Compound & Space group & Theory & Result \\
\hline
BaO & P63/mmc & rev-vdW-DF2 & cell volume V (4 atoms) 103.2 Å³ \\
Ba2N2Te & C2/m, no. 12 & WC & cell volume V 266.2 Å³; number of atoms in the cell 10 \\